First-principles data

We ran DFT (r2SCAN) on the Ni_Sc–Sc_Ni double antisite in ScNiC2 (P4/nmm, no. 129) (charge: 0) (remark: ends as another defect, in which an exchanged atom lies far from the site that it was given) and found that its swap energy ΔE_swap for two nearby atoms is 3.59 eV.
When Ga and Sb on each other's sites in Hf5GaSb3 (P63/mcm) (charge: 0) is calculated with DFT (r2SCAN), the swap energy ΔE_swap for two nearby atoms is 0.78 eV.